DFT results

| compound | symmetry | system | theory | change of net moment [μB] |
|---|---|---|---|---|
| CaSnO3 | No. 62 | neutral missing Sn atom, under tin-rich conditions | DFT-r2SCAN | 0.0 |
| BaHI | P4/nmm | neutral Ba vacancy, Ba-rich | r2SCAN+rVV10 | 0.0 |
| ZnFeSn2O6 | No. 1 | neutral missing O atom, 1a position, fractional coordinates 0.55, 0.4, 0.36, oxygen-rich environment | r2SCAN+U | 0.0 |
| TiVO4 | No. 12 | neutral missing O atom, 4i site at (0.13, 0, 0.51), O-rich conditions | r2SCAN+U | 2 |
| Ca3Si2O7 | P21/c | neutral Si vacancy, site 4e at 0.43 0.73 0.3, Si-rich | DFT-r2SCAN | 0.0 |